## monoclinic La₆InBi₂Te₃ (C2/m)
r²SCAN+rVV10 results
N(E_F): 0.37 per eV per atom

## monoclinic MgPdPt₄ (P2₁/m)
r²SCAN results
N(E_F): 1.03 per eV per atom